Simulation summary

We ran r²SCAN on intermetallic Mg2Ag3Ga2 (space group C2/m) and found that its average atomic basin volume of magnesium from Bader analysis is 7.3 Å3, its average atomic basin volume of silver from Bader analysis is 21.8 Å3 and its average atomic basin volume of gallium from Bader analysis is 25.2 Å3.
When the rubidium thallium protactinium selenide RbTl3Pa2Se6 (space group C2/m) is calculated with r2SCAN+rVV10, the average atomic basin volume of rubidium from Bader analysis is 26.9 Å3, the average atomic basin volume of thallium from Bader analysis is 32.9 Å3, the average atomic basin volume of protactinium from Bader analysis is 22.1 Å3 and the average atomic basin volume of selenium from Bader analysis is 35.2 Å3.
We ran r²SCAN on Ga3AsS3 (space group Cm) and found that its average atomic basin volume of gallium from Bader analysis is 13.8 Å3, its average atomic basin volume of arsenic from Bader analysis is 27.9 Å3 and its average atomic basin volume of sulfur from Bader analysis is 29.5 Å3.
We ran r²SCAN on SrMg2In4Al (space group R-3m) and found that its average atomic basin volume of strontium from Bader analysis is 22.0 Å3, its average atomic basin volume of magnesium from Bader analysis is 9.7 Å3, its average atomic basin volume of indium from Bader analysis is 36.5 Å3 and its average atomic basin volume of aluminum from Bader analysis is 19.4 Å3.